DFT results

* monoclinic Zr₄TaN₇ (zirconium tantalum nitride) [#5]: HSEsol theoretical E_g 0.70 eV
* rhombohedral Pb₃Sn₂SSe₄ [#160], (0001)-plane biaxial strain: -3%: r2SCAN meta-GGA theoretical E_g 0.00 eV
* monoclinic C₇H₆Cl₄N₂O₂ [#9], P = 2 GPa: r2SCAN meta-GGA theoretical E_g 2.98 eV
* monoclinic Ca₂In₃GaTe₈ (calcium indium gallium telluride) [#6], (010)-plane biaxial strain: +1.2%: BLYP theoretical E_g 0.82 eV
* tetragonal YAuSe₂ (yttrium gold selenide) [#113]: HSE06 hybrid DFT theoretical E_g 1.16 eV
* orthorhombic Cu₂CdSiSe₂Te₂ [#42]: WC theoretical E_g 0.15 eV
* tetragonal YCo₃Si (yttrium cobalt silicide) [#119]: r2SCAN meta-GGA theoretical E_g 0.00 eV
* monoclinic TlCaTiBr₆ (thallium calcium titanium bromide) [#15]: r2SCAN+U+rVV10 theoretical E_g 1.59 eV
* tetragonal Hg₂AgInSe₄ (mercury silver indium selenide) [#121]: LAK (remark: doubtful: so small a gap may close between the k-points) theoretical E_g 0.02 eV
* monoclinic Sr₂BeO₃ (strontium beryllium oxide) [#15]: HSE06 hybrid DFT theoretical E_g 5.20 eV
* rhombohedral MnIn₂Se₂S₂ [#160]: HSE06 hybrid DFT theoretical E_g 0.06 eV
* hexagonal ordered Mo₀.₇₅W₀.₂₅Te₂ [#187]: DD-PBE0 theoretical E_g 1.36 eV
* Li2Au2SeS [C2/m]: HSE06 hybrid DFT theoretical E_g 1.85 eV
* tetragonal CsPO₂N₂H₄ [#96]: HSE06 hybrid DFT theoretical E_g 6.36 eV
* monoclinic BaTiV₂O₈ (barium titanium vanadium oxide) [#12], (1 1 0)-oriented surface, 4.7 Å thick film: HISS+SOC theoretical E_g 4.87 eV
* rhombohedral MgCN₂ [#166]: QSGW theoretical E_g 7.14 eV